{"formula": "chalcopyrite AgAlS2", "sg": "I-42d", "xc": "PBEsol, with the gap widened to HSE06's", "electronic dielectric constant with a scissor shift to the HSE06 band gap": 5.1, "static permittivity ε_s (HSE06-corrected band gap)": 7.7}
{"formula": "amorphous AlO (atomic ratio Al:O = 40:60)", "case": "Rh at the Al position (Rh_Al), site-averaged", "xc": "HSE06", "remark": "this method failed its lab check; a learned potential made the glass", "effective correlation energy U_eff at q = 0 [eV]": 1.79, "effective correlation energy U_eff at q = -1 [eV]": 1.58}
{"formula": "AgPS₂", "sg": "#148", "xc": "r²SCAN shifted to the HSE06 gap", "long-wavelength refractive index": 2.62, "ion-clamped dielectric constant": 6.89, "refractive index at a wavelength of 589 nm": 2.83, "birefringence in the long-wavelength limit": 0.347, "birefringence at 589 nm": 0.428, "V_d": 9.2}
{"formula": "W₃RuIr₂", "sg": "#123", "xc": "r2SCAN", "nearest-neighbour W–Ru distance [angstrom]": 2.73, "nearest-neighbour W–Ir distance [angstrom]": 2.75}